According to r²SCAN+U+rVV10, HgWCl4 in P-1 has an energy above the convex hull of 16 meV/atom and a density ρ of 5.99 g/cc.

According to r²SCAN, PbBiVO5 in P-1 has an energy above the convex hull of 0.0 meV/atom, a crystal binding energy relative to isolated atoms of 4.94 eV/atom, a density ρ of 7.03 g/cc and a spin-orbit-corrected formation energy per atom of -1.846 eV/atom.

At the r²SCAN level, O4SeSr in Cmce shows an energy above the convex hull of 21 meV/atom, a crystal binding energy relative to isolated atoms of 4.45 eV/atom and a density ρ of 4.09 g/cc. When O4SeSr (monoclinic, P21/c) is measured, the density is 4.23 g/cm³.

According to r²SCAN+rVV10, Ba2Br5Cs in P21/c has an energy above the convex hull of 0.0 meV/atom, a crystal binding energy relative to isolated atoms of 4.02 eV/atom and a density ρ of 4.56 g/cc. As measured, Ba2Br5Cs (P21/c) has a density of 4.48 g/cm³ (single crystal, Eu-doped).

At the r²SCAN level, AlPu3S6 in Cmc21 shows an energy above the convex hull of 0.0 meV/atom, a crystal binding energy relative to isolated atoms of 5.06 eV/atom, a density ρ of 6.52 g/cc and a spin-orbit-corrected formation energy per atom of -1.924 eV/atom.

According to r²SCAN, NaBa2TcN4 in Pmmn has an energy above the convex hull of 0.0 meV/atom, a crystal binding energy relative to isolated atoms of 4.60 eV/atom and a density ρ of 4.98 g/cc.

At the r²SCAN+U level, Cr2Fe3NiO24P6 in P1 shows an energy above the convex hull of 75 meV/atom and a density ρ of 3.56 g/cc.

At the r²SCAN+U level, CuH6N2O6V2 in P2/c shows an energy above the convex hull of 67 meV/atom and a density ρ of 2.82 g/cc.

According to r²SCAN, K2O12Os3Ti in C2 has an energy above the convex hull of 51 meV/atom, a crystal binding energy relative to isolated atoms of 5.24 eV/atom, a density ρ of 5.68 g/cc and a spin-orbit-corrected formation energy per atom of -1.644 eV/atom.

At the r²SCAN+rVV10 level, Br7Ge2Tl3 in I4/mmm shows an energy above the convex hull of 53 meV/atom, a crystal binding energy relative to isolated atoms of 2.86 eV/atom, a density ρ of 5.57 g/cc and a spin-orbit-corrected formation energy per atom of -0.682 eV/atom.

At the r²SCAN level, AgF2 in I4/mcm shows an energy above the convex hull of 23 meV/atom, a crystal binding energy relative to isolated atoms of 2.85 eV/atom and a density ρ of 5.85 g/cc. When AgF2 (orthorhombic, Pbca) is measured, the density is 5.942 g/cm³.

At the r²SCAN+rVV10 level, Cu(HSeO3)2 in P21/c shows an energy above the convex hull of 0.0 meV/atom, a crystal binding energy relative to isolated atoms of 3.74 eV/atom and a density ρ of 3.97 g/cc.